Simulation summary

Crystal, Symmetry, Case, Functional, Remark, Result
monoclinic HfO₂, No. 14, Ti_Hf–V_O, hybrid DFT (HSE06), shallow levels aren't counted, highest stable charge 2 e; lowest stable charge -2 e
monoclinic Ga₂O₃, -, C_O–F_O, hybrid DFT (HSE06), C_O–F_O(+6) may not be converged; shallow levels aren't counted, highest stable charge 6 e
diamond-cubic Ge, No. 227, V_Ge–Liᵢ, hybrid DFT (HSE06), the atom fills the vacancy; shallow levels aren't counted, highest stable charge 0 e; lowest stable charge -3 e
wurtzite GaN, No. 186, Al_Ga–Be_Ga, hybrid DFT (HSE06), shallow levels aren't counted, highest stable charge 0 e; lowest stable charge -1 e